{"compound": "NSbSeSr₄", "space_group": "No. 107", "method": "HSE06", "volume of the unit cell (14 atoms) [Å³]": 418.2, "volume per atom [Å³]": 29.87}
{"compound": "Cs₂SrV₄O₁₂ (cesium strontium vanadium oxide)", "space_group": "No. 123", "method": "PBE+U", "unit cell volume [Å³]": 371.3, "number of formula units Z": 1}
{"compound": "CuMgI₃ (copper magnesium iodide)", "space_group": "No. 166", "method": "r2SCAN+rVV10", "unit cell volume (hexagonal axes, Z = 6) [Å³]": 930.9}
{"compound": "Mg₂S₃Se₃SnZn₃", "space_group": "No. 157", "method": "PBE+D3(BJ)", "volume of the conventional unit cell [Å³]": 284.6, "number of formula units Z": 1}
{"compound": "In8Bi3P5", "space_group": "I-4m2", "method": "PBEsol", "conventional cell volume [Å³]": 949.0, "number of atoms in the cell": 32}
{"compound": "ErFO", "space_group": "No. 129", "method": "PBEsol", "cell volume V (Z = 2) [Å³]": 67.40}
{"compound": "intermetallic WRu₂Zn", "space_group": "No. 225", "method": "r2SCAN", "conventional cell volume (16 atoms) [Å³]": 224.5}
{"compound": "FrPdO₂ (francium palladium oxide)", "space_group": "No. 63", "method": "HSE06", "cell volume V [Å³]": 408.9, "number of formula units Z": 4}
{"compound": "Pt", "method": "r2SCAN+SOC", "volume of the unit cell (4 atoms) [Å³]": 61.18}
{"compound": "ZrSi2S6", "space_group": "C2/c", "method": "r2SCAN+rVV10", "volume of the unit cell (Z = 4) [Å³]": 780.5}
{"compound": "monoclinic O₂Zr", "method": "PBEsol", "conventional cell volume (12 atoms) [Å³]": 139.8}
{"compound": "AsAuC₂Mo₄", "space_group": "No. 187", "method": "PBEsol", "volume of the unit cell (8 atoms) [Å³]": 107.1}
{"compound": "Pb₇Si₃ (lead silicide)", "space_group": "No. 160", "method": "PBEsol", "volume of the conventional unit cell (hexagonal axes) [Å³]": 994.5, "number of formula units Z": 3}
{"compound": "CGe₃", "space_group": "No. 160", "method": "GFN1-xTB (tight binding)", "cell volume (hexagonal axes) [Å³]": 223.3, "number of formula units Z": 3, "volume per atom [Å³]": 18.61}
{"compound": "FeV₃O₈ (iron vanadium oxide)", "space_group": "No. 8", "method": "r2SCAN+U", "unit-cell volume [Å³]": 275.8, "number of atoms in the cell": 24}
{"compound": "AcPaO₄ (actinium protactinium oxide)", "space_group": "No. 166", "method": "r2SCANh", "unit cell volume (hexagonal axes) [Å³]": 266.6, "number of atoms in the cell": 18}